Simulation summary

| crystal | symmetry | functional | volume of the unit cell [Å³] | number of atoms in the cell | volume per atom [Å³] |
|---|---|---|---|---|---|
| C4H8N2O4 | C2/m | rVV10 | 334.1 | 36 | 9.279 |